Simulation summary

| Crystal | Space group | System | Functional | Remark | Result |
|---|---|---|---|---|---|
| tetragonal GaCoRuV | P4mm | - | r2SCAN | - | lattice parameter a 2.972 Å; lattice parameter c 5.740 Å; theoretical density 9.190 g/cm3; mean nearest-neighbour distance 2.507 Å |
| monoclinic PaK₂Br₆ | P2₁/c | - | HSE06 | - | calculated energy band gap 3.4 eV |
| C3H11IN2 | P21/c | - | r2SCAN+rVV10 | - | C 2p electron count per atom (filled states) 3.0; carbon 2p band centre (filled states only, valence band top at zero) -5.27 eV; H 1s electron count per atom (filled states) 0.6; hydrogen 1s band centre (filled states only, valence band top at zero) -6.11 eV; N 2p electron count per atom (filled states) 4.1; nitrogen 2p band centre (filled states only, valence band top at zero) -6.25 eV |
| monoclinic BeTlRbF₄ | P2₁/m | - | r2SCAN | - | electric field gradient (EFG) Vzz at rubidium nuclei -3.23 ×10²¹ V/m²; electric field gradient asymmetry η at the rubidium nucleus 0.16; magnitude of e²qQ/h at the Rb site 10.4 MHz; highest Rb NQR frequency 5.24 MHz; electric field gradient (EFG) Vzz at thallium nuclei 1.29 ×10²¹ V/m²; electric field gradient asymmetry η at the thallium nucleus 0.94 |
| tetragonal Zr₅BN₄ | I4/m | neutral missing Zr atom (next to 1 B and 5 N), 30-atom host supercell | HSE06 | - | N(E) within ~0.4 eV of EF 0.180 states/eV per atom |
| tetragonal TaBaKO₄ | I4mm | - | r2SCAN | - | mean atomic volume 16 Å³/atom |
| rhombohedral PbTlTeBr | R3m | - | HSE06 | - | calculated energy band gap 1.5 eV |
| orthorhombic Cu₄Tm₃Ge₄ | Immm | - | r2SCAN | - | E_form -0.7 eV atom⁻¹ |
| orthorhombic AuAgBa₄O₆ | Cmcm | N dopant on an O site, 8e (0.15, 0, 0), under optimal growth conditions for forming this defect | r2SCAN with HSE06 band edges | - | defect formation energy at mid-gap 4.17 eV |
| cubic yttrium sesquioxide | - | pair made of a Ca dopant on an Y site and a missing Y atom | HSE06 | the host may rearrange around Ca_Y–v_Y(-1) | total magnetization for charge state q = -1 1 Bohr magnetons |
| GeAsSe(001)/CsF(110) stack | - | - | r2SCAN+rVV10 | - | ideal work of separation (W_sep) 0.19 J m⁻²; minimum distance across the interface d_min 3.17 Å; dipole potential step across the interface 0.33 eV |
| BaBi2F8 | C2/m | - | r2SCAN | - | F_vib(50 K) 36 meV atom⁻¹; F_vib(100 K) 32 meV atom⁻¹; F_vib(200 K) 14 meV atom⁻¹; F_vib(298 K) -14 meV atom⁻¹; F_vib(600 K) -143 meV atom⁻¹; F_vib(1000 K) -372 meV atom⁻¹ |
| monoclinic Pt₄La₂Ca₃ | P2₁/c | - | r2SCAN | - | electric field gradient (EFG) Vzz at lanthanum nuclei 1.13 ×10²¹ V/m²; magnitude of e²qQ/h at the La site 5.63 MHz; highest La NQR frequency 1.20 MHz |
| tetragonal GaBa₅ | P4/mmm | - | r2SCAN | - | mean atomic volume 55 Å³/atom |
| trigonal magnesium tin nitride | P3m1 | - | LDA | - | shear modulus (VRH average) 60.01 GPa; isotropic Young's modulus in the Voigt–Reuss–Hill (VRH) scheme 156.2 GPa; C11 231.0 GPa; C12 100.8 GPa; C13 77.93 GPa; C33 209.6 GPa |
| CoMnTeO6 | P42nm | at 300 K | r2SCAN+U | - | wavenumber below which modes carry 50% of the heat in a polycrystal with 100 nm grains 121 cm⁻¹; wavenumber below which modes carry 90% of the heat in a polycrystal with 100 nm grains 244 cm⁻¹ |
| orthorhombic AlTbSr₂Se₅ | Cmc2₁ | Er dopant on a Tb site | r2SCAN+rVV10 with HSE06 band edges | 4f levels left out | (1+/0) donor level above the valence band 0.00 eV; (1+/0) donor level below the conduction band 2.46 eV |
| ordered Hf₀.₅Zr₀.₅O₂ | Pc | pair made of a Ga dopant on a Hf site and a W dopant on a Hf site, ordered alloy | r2SCAN | some electrons of Ga_Hf–W_Hf(-4) may be the host's own; a level of Ga_Hf–W_Hf may be missing | (2−/4−) transition level above the valence band 4.24 eV |
| orthorhombic Y₂NCl₃ | Pbcn | - | r2SCAN | - | elastic tensor component C11 112 GPa; elastic tensor component C12 44.4 GPa; elastic tensor component C13 38.5 GPa; elastic tensor component C22 106 GPa; elastic tensor component C23 24.7 GPa; elastic tensor component C33 152 GPa |
| SrYCuS3 | Cmcm | - | r2SCAN | - | electron DOS effective mass 0.72 m_e; conduction-band effective DOS at 300 K 1.5e+19 cm⁻³; splitting between the lowest and second-lowest conduction bands 0.44 eV; hole effective mass 1.1 m_e; mdh* 1.3 m_e; 300 K effective density of valence-band states NV 3.8e+19 cm⁻³ |
| orthorhombic SnSrS₃ | Pnma | Al dopant on a Sn site, under the most favorable growth conditions for the defect | r2SCAN with HSE06 band edges | - | defect formation energy at mid-gap 1.02 eV |
| trigonal Rh₂MgSr₃O₉ | P-3m1 | - | r2SCAN | - | mean net atomic charge of Sr from Bader analysis 1.64 e; mean net atomic charge of Mg from Bader analysis 1.77 e; mean net atomic charge of Rh from Bader analysis 1.84 e; mean net atomic charge of O from Bader analysis -1.15 e |
| rhombohedral BaCsN₃O₆ | R3 | lattice fixed to that of CsCaN₃O₆ | r2SCAN | - | mean nearest-neighbour distance 1.549 Å; average nearest-neighbor distance at the 9-coordinate Ba site 2.703 Å |
| orthorhombic ordered AgSn₀.₅Ge₀.₅Se₂ | Pmn2₁ | - | HSE06 | - | calculated energy band gap 1.5 eV |
| Hf2Ru | P-3m1 | - | PET-MAD-S 1.6 (machine-learned potential) | - | lowest zone-centre optic mode frequency (negative when imaginary) 92.81 cm⁻¹ |
| rhombohedral Pb₃WS₄Se₄ | R3m | lattice fixed to that of WSn₃S₄Se₄ | r2SCAN | - | mean nearest-neighbour distance 2.561 Å; average nearest-neighbor distance at the 6-coordinate Pb site 2.785 Å |
| CsCl-type InLa | Pm-3m | - | r2SCAN | - | frequency of the highest phonon mode 149 cm⁻¹; first moment of the normalized phonon density of states 85 cm⁻¹; Debye temperature ΘD based on the mean phonon frequency ⟨ω⟩ 163 K; largest phonon band gap 0 cm⁻¹; zero-point energy 15.8 meV atom⁻¹; specific heat cv at 298 K 0.193 J g⁻¹ K⁻¹ |
| triclinic RhSO₄F | P-1 | - | r2SCAN shifted to the HSE06 gap | - | direct-transition absorption onset at α = 1 × 10⁴ cm⁻¹ 3.44 eV; calculated absorption threshold measured from the band-gap energy 0.22 eV; direct-transition absorption onset at α = 10 × 10⁴ cm⁻¹ 3.82 eV; direct-transition absorption coefficient α(589 nm) 0.00 per μm; maximum theoretical PV efficiency for a 0.5-micrometer-thick absorber (direct absorption only) 1.6 % |
| Y4SbS2 | Cmcm | - | r2SCAN | - | E_form -1.7 eV atom⁻¹ |
| NbGa₃(001)/KPrS₂(10-14) | - | - | r2SCAN+rVV10 with HSE06 band edges | this method failed a lab check: a barrier's change between two metals on one substrate; 4f levels left out | electron injection barrier 0.85 eV; hole injection barrier 2.22 eV |
| triclinic C₁₇H₁₃ClCuN₂O₆ | P-1 | - | r2SCAN+rVV10 | - | E above hull 442 meV atom⁻¹; cohesive energy 4.96 eV atom⁻¹; theoretical density 1.81 g/cm3 |
| tetragonal Ti₅Se₄ | I4/m | neutral missing Se atom, at the Se-rich extreme | r2SCAN | - | E_form 4.3 eV |